Calculated properties

Q: What does r2SCAN+rVV10 with HSE06 band edges give for Pm-3m ScRh3(100) on R-3m RbTmS2(10-11) (remark: this method failed a lab check: a barrier's change between two metals on one substrate; 4f levels left out)?
A: The n-type SBH is 1.36 eV and the p-type SBH is 1.82 eV.